Computed values

r2SCAN+rVV10 predicts that Rb4Ce3BiTe8 [R-3m] has an energy above hull of 6 meV/atom, a cohesive energy of 3.86 eV/atom, a density of 5.24 g/cm³ and a formation energy with spin-orbit coupling of -1.402 eV/atom.

r2SCAN+rVV10 gives monoclinic Sn₂PbGeTe₄ [P2/m] an energy above hull of 37 meV/atom, a cohesive energy of 3.26 eV/atom, a density of 6.88 g/cm³ and a formation energy with spin-orbit coupling of -0.215 eV/atom.

DFT-r2SCAN gives BaNb3O7N [Cm] an energy above hull of 90 meV/atom, a cohesive energy of 6.58 eV/atom and a density of 5.02 g/cm³.

r2SCAN+rVV10 gives orthorhombic CmSeI [Pmmn] an energy above hull of 26 meV/atom, a cohesive energy of 4.57 eV/atom, a density of 6.83 g/cm³, a net moment of 0.00 μB per formula unit and a formation energy with spin-orbit coupling of -1.778 eV/atom.

DFT-r2SCAN predicts that Rh2(SO4)3 [R-3] has an energy above hull of 0.0 meV/atom, a cohesive energy of 4.36 eV/atom and a density of 3.88 g/cm³. When Rh2(SO4)3 (R-3) is measured, the density is 3.94 g/cm³.

DFT-r2SCAN predicts that KBaGdMo3O12 [C2] has an energy above hull of 0.0 meV/atom, a cohesive energy of 5.88 eV/atom and a density of 4.96 g/cm³.

DFT-r2SCAN predicts that orthorhombic EuTeO₃Cl [Pnma] has an energy above hull of 0.0 meV/atom, a cohesive energy of 4.41 eV/atom, a density of 4.93 g/cm³ and a formation energy with spin-orbit coupling of -2.036 eV/atom.

r2SCAN+rVV10 gives triclinic C₁₈H₂₀Cu₂I₂N₂O₄S₂ [P1̄] an energy above hull of 185 meV/atom, a cohesive energy of 4.72 eV/atom, a density of 2.40 g/cm³ and a formation energy with spin-orbit coupling of -0.239 eV/atom.

DFT-r2SCAN predicts that Ca5C2Se [Cm] has an energy above hull of 91 meV/atom, a cohesive energy of 4.13 eV/atom and a density of 2.16 g/cm³.

DFT-r2SCAN gives monoclinic MgLi₄TeO₆ [C2] an energy above hull of 0.0 meV/atom, a cohesive energy of 4.39 eV/atom, a density of 4.14 g/cm³ and a formation energy with spin-orbit coupling of -2.109 eV/atom.

r2SCAN+rVV10 gives rhombohedral IrAg₂KCl₆ [R3̄] an energy above hull of 35 meV/atom, a cohesive energy of 3.28 eV/atom, a density of 4.22 g/cm³ and a formation energy with spin-orbit coupling of -1.015 eV/atom.

r2SCAN+rVV10 predicts that orthorhombic CuErSrTe₃ [Cmcm] (remark: 4f levels left out) has an energy above hull of 0.0 meV/atom, a density of 6.71 g/cm³ and a formation energy with spin-orbit coupling of -1.389 eV/atom.

r2SCAN+rVV10 predicts that cubic BiPdTb [F4̄3m] (remark: 4f levels left out) has an energy above hull of 0.0 meV/atom, a density of 10.69 g/cm³ and a formation energy with spin-orbit coupling of -1.045 eV/atom.

r2SCAN+U predicts that CaCu3Ga2Ru2O12 [Pn-3] has an energy above hull of 0.0 meV/atom and a density of 6.33 g/cm³.

DFT-r2SCAN predicts that monoclinic ZnSrTeO₅ [C2/c] has an energy above hull of 5 meV/atom, a cohesive energy of 4.37 eV/atom, a density of 5.52 g/cm³ and a formation energy with spin-orbit coupling of -1.893 eV/atom.

r2SCAN+U gives MnFe7(PO4)8 [Pm] an energy above hull of 5 meV/atom and a density of 3.64 g/cm³.

r2SCAN+rVV10 gives tetragonal Mg₂TeS [I4̄2d] an energy above hull of 55 meV/atom, a cohesive energy of 3.61 eV/atom, a density of 3.16 g/cm³ and a formation energy with spin-orbit coupling of -1.304 eV/atom.

r2SCAN+rVV10 gives orthorhombic Cs₆PoCl₄ [Cmcm] an energy above hull of 56 meV/atom, a cohesive energy of 3.08 eV/atom, a density of 3.88 g/cm³ and a formation energy with spin-orbit coupling of -1.940 eV/atom.

DFT-r2SCAN gives orthorhombic Ti₄Bi₂NaKO₁₂ [Amm2] an energy above hull of 20 meV/atom, a cohesive energy of 5.61 eV/atom, a density of 5.59 g/cm³ and a formation energy with spin-orbit coupling of -2.602 eV/atom.

r2SCAN+rVV10 gives orthorhombic GaTlOSe [Pca2₁] an energy above hull of 59 meV/atom, a cohesive energy of 3.90 eV/atom, a density of 6.98 g/cm³ and a formation energy with spin-orbit coupling of -1.139 eV/atom.

r2SCAN+rVV10 predicts that trigonal AlMgTlCl₆ [P312] has an energy above hull of 53 meV/atom, a cohesive energy of 3.58 eV/atom, a density of 3.25 g/cm³ and a formation energy with spin-orbit coupling of -1.806 eV/atom.

r2SCAN+rVV10 gives monoclinic NpLa₂Cs₃Se₆ [C2/m] an energy above hull of 1 meV/atom, a cohesive energy of 4.66 eV/atom, a density of 5.46 g/cm³ and a formation energy with spin-orbit coupling of -1.980 eV/atom.

DFT-r2SCAN predicts that Heusler AlVFe₂ has an energy above hull of 0.0 meV/atom, a cohesive energy of 4.66 eV/atom and a density of 6.96 g/cm³.

DFT-r2SCAN gives trigonal PtCdF₆ [P3̄1c] an energy above hull of 0.0 meV/atom, a cohesive energy of 3.42 eV/atom, a density of 6.37 g/cm³ and a formation energy with spin-orbit coupling of -1.939 eV/atom. In experiments on PtCdF6 (LiSbF6 type, R-3), the density is 6.28 g/cm³ (powder).

r2SCAN+rVV10 gives triclinic C₃₂H₃₄N₂O₂S₂ [P1̄] an energy above hull of 140 meV/atom, a cohesive energy of 4.93 eV/atom and a density of 1.42 g/cm³.

DFT-r2SCAN gives monoclinic Ag₂Ba₈Si [Cm] an energy above hull of 77 meV/atom, a cohesive energy of 2.57 eV/atom and a density of 4.14 g/cm³.

DFT-r2SCAN gives monoclinic Sn₂LiNa₃O₆ [C2/m] an energy above hull of 0.0 meV/atom, a cohesive energy of 4.33 eV/atom, a density of 4.94 g/cm³ and a formation energy with spin-orbit coupling of -1.963 eV/atom.

r2SCAN+rVV10 predicts that triclinic VK₂Te₃ [P1̄] has an energy above hull of 39 meV/atom, a cohesive energy of 3.23 eV/atom, a density of 3.87 g/cm³ and a formation energy with spin-orbit coupling of -0.845 eV/atom.

r2SCAN+rVV10 gives Cs3Cd2Cl7 [I4/mmm] an energy above hull of 0.0 meV/atom, a cohesive energy of 3.13 eV/atom and a density of 3.90 g/cm³.

DFT-r2SCAN gives PbCuO2Cl [Cmcm] an energy above hull of 23 meV/atom, a cohesive energy of 3.77 eV/atom, a density of 6.28 g/cm³ and a formation energy with spin-orbit coupling of -0.961 eV/atom.

r2SCAN+rVV10 predicts that triclinic C₇H₁₅N₃O₆ [P1] has an energy above hull of 120 meV/atom, a cohesive energy of 4.47 eV/atom and a density of 1.57 g/cm³.

r2SCAN+rVV10 predicts that triclinic C₃₀H₂₂Cl₂CuN₂O₁₂ [P1̄] has an energy above hull of 462 meV/atom, a cohesive energy of 4.97 eV/atom and a density of 1.81 g/cm³.